Simulation summary

In2AlP3 (indium aluminum phosphide) (No. 164) was studied in DFT (PBEsol), where its unit-cell volume (Z = 1) equals 113.1 Å³.
Nb4O5 (niobium oxide) (No. 139) was studied in r2SCAN meta-GGA, where its cell volume (Z = 2) equals 240.1 Å³.
Within r2SCAN meta-GGA, KPt5Si3 (potassium platinum silicide) (No. 63) is found to have a unit cell volume of 630.4 Å³ and a number of formula units Z of 4.
Within rev-vdW-DF2, BiSe3Si (No. 148) is found to have a cell volume V (hexagonal axes, Z = 6) of 837.8 Å³.
Within r2SCAN meta-GGA, LaNiSi2 (lanthanum nickel silicide) (No. 63) is found to have a volume of the conventional unit cell (Z = 4) of 288.0 Å³ and a volume per atom of 18.00 Å³.
Within r2SCAN meta-GGA, K2CoH5 (potassium cobalt hydride) (No. 71) is found to have a unit cell volume (Z = 2) of 222.4 Å³.
Within MEAM (force field), the Fe-Co-Mn compound Fe2CoMn (No. 160) is found to have a unit-cell volume (hexagonal axes, Z = 3) of 140.3 Å³.
Within DFT (PBE), Ge2HfO8Ti (No. 8) is found to have a cell volume of 287.6 Å³ and a number of formula units Z of 2.